Calculated properties

Formula, Space group, Functional, Remark, Result, measured
SrPdUO6, P-31c, r2SCAN, -, energy above hull 60 meV/atom; cohesive energy 5.55 eV/atom; density 6.46 g/cm³; formation energy with spin-orbit coupling -2.423 eV/atom, -
C₉H₁₈N₂O₄, P2₁, r2SCAN+rVV10, -, energy above hull 107 meV/atom; cohesive energy 4.42 eV/atom; density 1.28 g/cm³, -
Mg₃SrCs₄F₁₂, R3̄m, r2SCAN, -, energy above hull 0.0 meV/atom; cohesive energy 4.58 eV/atom; density 4.35 g/cm³, -
CoCsS₂, C2/m, r2SCAN+rVV10, -, energy above hull 14 meV/atom; cohesive energy 3.84 eV/atom; density 3.89 g/cm³, -
IrNd₆O₁₂, R3̄, r2SCAN, 4f levels left out, energy above hull 0.0 meV/atom; density 7.19 g/cm³; net moment without 4f moments 0.00 μB per formula unit; formation energy with spin-orbit coupling -3.064 eV/atom, -
GaInCl₃, P2₁/c, r2SCAN+rVV10, -, energy above hull 7 meV/atom; cohesive energy 3.10 eV/atom; density 3.34 g/cm³, -
Fe₃CrSb₂P₆O₂₄, R3, r2SCAN+U, -, energy above hull 41 meV/atom; density 3.65 g/cm³; formation energy with spin-orbit coupling -2.175 eV/atom, -
Ba3Se4I2, C2/c, r2SCAN+rVV10, -, energy above hull 0.0 meV/atom; cohesive energy 4.07 eV/atom; density 5.05 g/cm³; formation energy with spin-orbit coupling -1.794 eV/atom, -
CsRb2I2Br, I4/mmm, r2SCAN+rVV10, -, energy above hull 24 meV/atom; cohesive energy 2.95 eV/atom; density 3.67 g/cm³; formation energy with spin-orbit coupling -1.798 eV/atom, -
Sn₃Tl₂Cl₈, C2/m, r2SCAN+rVV10, -, energy above hull 84 meV/atom; cohesive energy 3.12 eV/atom; density 4.27 g/cm³; formation energy with spin-orbit coupling -1.118 eV/atom, -
AgCu₂Y₆, Immm, r2SCAN, -, energy above hull 28 meV/atom; cohesive energy 4.08 eV/atom; density 5.48 g/cm³, -
double perovskite NiSr₂TeO₆, C2/m, r2SCAN+U, -, energy above hull 0.0 meV/atom; density 6.12 g/cm³; formation energy with spin-orbit coupling -2.220 eV/atom, "density 6.15 g/cm³ (monoclinic distorted perovskite, X-ray density, X-ray diffraction)"
Fe2O(PO4), Pnma, r2SCAN+U, -, energy above hull 1 meV/atom; density 4.13 g/cm³, "density 4.18 g/cm³ (single crystal, direct density measurement)"
ZnAg₂SrF₈, P1̄, r2SCAN, -, energy above hull 60 meV/atom; cohesive energy 3.66 eV/atom; density 5.11 g/cm³, -
Ga₂O₃, Ia3̄, r2SCAN, -, energy above hull 34 meV/atom; cohesive energy 4.89 eV/atom; density 6.26 g/cm³, "Ga2O3 (C2/m): cohesive energy 4.94 eV per atom (heats of formation); Ga2O3 (corundum, R-3c): density 6.44 g/cm³ (calculated from unit cell)"
K2CoCl2F2, C2/m, r2SCAN+U, -, energy above hull 40 meV/atom; density 2.83 g/cm³, -